compound	space group	system	observed	method	remark	result
PdAg2Rb3Cl9	P-3m1, no. 164	-	-	r²SCAN+rVV10	-	NN Pd–Cl separation 2.40 Å; NN Ag–Cl separation 2.54 Å; NN Rb–Cl separation 3.45 Å
GaInAg2S4	I-4, no. 82	S vacancy, in the growth regime where the defect forms most readily	-	r²SCAN with HSE06 band edges	-	formation energy E_f of the defect with charge +2 for a Fermi level at the top of the valence band 0.44 eV; formation energy E_f of the defect with charge 0 for a Fermi level at the top of the valence band 1.78 eV; formation energy E_f of the defect with charge -1 for a Fermi level at the top of the valence band 3.35 eV; formation energy E_f of the defect with charge -2 for a Fermi level at the top of the valence band 5.45 eV
GaAl3AsBi3	P3m1, no. 156	with the lattice vectors of GaAl3AsSb3	-	r2SCAN	-	lowest zone-center optical phonon frequency (negative if imaginary) 25.21 cm⁻¹
CdPbS2	R-3m, no. 166	-	-	HSE06	-	calculated smallest valence-to-conduction band separation at the same k-point 1.77 eV; calculated E_gap with SO coupling 1.35 eV
Sc3Hf4Zr	Pmm2	-	-	r2SCAN	-	cell volume per atom 22.8 A^3/atom
InZnIrNi	F-43m, no. 216	-	-	r2SCAN	-	Fermi-level DOS including spin-orbit effects 0.43 per eV per atom
Sc3YC2S2	P3m1, no. 156	-	-	HSE06	-	calculated band gap 0.48 eV
Ir2NiCo2	P-1, no. 2	-	-	r2SCAN	-	g(EF) 0.96 per eV per atom
Hf5Fe4Pd	P4/mmm	-	-	r2SCAN	-	a-axis length 3.100 Å; lattice parameter c 16.42 Å; ρ_calc 12.86 g/cm³; nearest-neighbor distance averaged over all atoms 2.721 Å; shortest interatomic distance d_min 2.698 Å
OsHfP	P-62m, no. 189	with the lattice vectors of TiOsP	-	PBEsol	-	mean density of states in a window of roughly ±0.2 eV centred on EF 0.547 states/eV per atom
Ir2Fr3O6	R-3, no. 148	-	-	r2SCAN	-	energy above the convex hull 4 meV atom⁻¹; ρ_calc 8.30 g/cm³; E_form (SOC) -1.208 eV per atom
Ga2GeSe	I-42d, no. 122	-	-	r²SCAN+rVV10	-	cell volume per atom 23.4 A^3/atom
Cs2PtC2(10-10) (P-3m1) deposited on AlGa3N4(010) (Cm) [wurtzite (11-20)]	-	-	-	r²SCAN+rVV10	-	work of separation 0.30 J/m^2; minimum distance across the interface d_min 3.45 Å; interface dipole barrier -1.26 eV
SnRhMn	P63/mmc, no. 194	-	-	r2SCAN	-	magnetisation μ0M 0.96 T; spin polarization at the Fermi level 4 %
wurtzite BeO	P63mc, no. 186	beryllium divacancy (V_Be–V_Be)	-	HSE06	v_Be–v_Be(+1) can rearrange into a lower defect; the host may rearrange around v_Be–v_Be(+1); v_Be–v_Be can rearrange into a lower defect; another spin is within 0.1 eV	total magnetic moment in charge state +1 3 μB
Nb2SrO6	C2/m, no. 12	hole carriers	-	HSE06 + spin-orbit coupling	-	Seebeck coefficient α for a doping density of 1e+18/cm³ at 600 K 821 μV K⁻¹; Seebeck coefficient α for a doping density of 1e+19/cm³ at 600 K 623 μV K⁻¹; Seebeck coefficient α for a doping density of 1e+20/cm³ at 600 K 425 μV K⁻¹; Seebeck coefficient α for a doping density of 1e+21/cm³ at 600 K 234 μV K⁻¹
Ru5Nb3B2	P4/mbm, no. 127	-	-	r2SCAN	-	phonon cutoff energy 84 meV
Sr2SiS4	Pnma	-	-	r2SCAN	-	electric field gradient (EFG) Vzz at silicon nuclei -0.79 ×10²¹ V/m²; silicon electric field gradient (EFG) asymmetry parameter 0.82
Mo7Ta	Pmmm, no. 47	-	-	r2SCAN	-	ΔEf -0.07 eV per atom
La5YMg4	P4/mmm	-	-	r2SCAN	-	magnetic moment 0.07 μB/atom
AgLaBaTe2S	Cmcm, no. 63	-	-	r²SCAN+rVV10	-	valence-band separation Ev1 − Ev2 0.00 eV
Li2CsBr3	Immm, no. 71	-	-	r²SCAN+rVV10	-	energy above the convex hull 4 meV atom⁻¹; E_coh per atom 3.25 eV per atom; ρ_calc 3.78 g/cm³
MgB9N	R-3m, no. 166	conduction electrons	-	r²SCAN + spin-orbit coupling	-	Seebeck coefficient α for a doping density of 1e+18/cm³ at 900 K -647 μV K⁻¹; Seebeck coefficient α for a doping density of 1e+19/cm³ at 900 K -450 μV K⁻¹; Seebeck coefficient α for a doping density of 1e+20/cm³ at 900 K -259 μV K⁻¹; Seebeck coefficient α for a doping density of 1e+21/cm³ at 900 K -110 μV K⁻¹
LaNiRhSbAs	P4/nmm	-	-	r2SCAN	-	C_abs/V of a small sphere in water (400–700 nm) 16 μm²/μm³; C_abs/V of a small sphere in water (700–1350 nm) 6.2 μm²/μm³
LaFe2Ga	P63/mmc	spins alternating (11-20) planes	-	PBEsol	-	cell volume per atom 18.3 A^3/atom
Ni3Si2	Pmmn, no. 59	(102)-oriented surface, NM calculation	-	r2SCAN	-	surface energy γ 1.61 J/m^2
Ti3ZrAs2	I4mm, no. 107	-	-	r2SCAN	-	imaginary part of the dielectric constant due to interband transitions at 0.5 eV 50; imaginary part of the dielectric constant due to interband transitions at 0.75 eV 34; imaginary part of the dielectric constant due to interband transitions at 1 eV 33; imaginary part of the dielectric constant due to interband transitions at 1.25 eV 34; imaginary part of the dielectric constant due to interband transitions at 1.5 eV 27; imaginary part of the dielectric constant due to interband transitions at 2 eV 18
Ta2NiZn2O8	C2/c, no. 15	-	-	r²SCAN+U	-	ρ_calc 7.83 g/cm³; E_hull (compound itself excluded from the hull) 9 meV atom⁻¹
In2SeS	Pmn21	-	-	PBEsol	doubtful: it relaxed to a cell whose proportions differ from the given one's by over 8%	εs 21.3
ZrSi2	Cmcm	-	band gap 0 eV (metallic, no gap)	HSE12s	-	calculated band gap 0.00 eV
spinel Cr2MgO4	-	element: O, u: Cr 3.5	-	r²SCAN+U with 3.5 eV on Cr	-	O vacancy formation energy E_vac at the surface 5.11 eV
PtTa2Se7	C2/m, no. 12	conduction electrons	-	r²SCAN + spin-orbit coupling	The undoped crystal's own electrons and holes change the coefficient by 10 μV/K or more up to 10²⁰ per cm³ at 300 K, up to 10²¹ at 600 K and up to 10²¹ at 900 K, and the second set's often at heavier doping and lower temperature too. Those values hang on the overlap, and on giving electrons and holes the same relaxation time. r2SCAN can close a real gap. HSE06 gives these bands no gap	Seebeck coefficient α for a doping density of 1e+18/cm³ at 600 K -11 μV K⁻¹; Seebeck coefficient α for a doping density of 1e+19/cm³ at 600 K -11 μV K⁻¹; Seebeck coefficient α for a doping density of 1e+20/cm³ at 600 K -11 μV K⁻¹; Seebeck coefficient α for a doping density of 1e+21/cm³ at 600 K -39 μV K⁻¹